Simulation summary

Within MACE-MPA-0 (machine-learned potential), Ba<sub>2</sub>HfS<sub>8</sub>Sr<sub>2</sub>Ti (Amm2, no. 38) (remark: doubtful: the cell and its end members may not have kept one structure) is found to have an energy of mixing from BaSrTiS4 and BaSrHfS4 in the I4mm structure of -3.007 meV/atom.